Simulation summary

According to r2SCAN+rVV10, U(OH)3Cl (R3m) has a calculated band gap of 0.9 eV. At the r2SCAN+D4 level, HfONH (Pnma, No. 62) shows a magnetic moment of 0.0 μB/atom.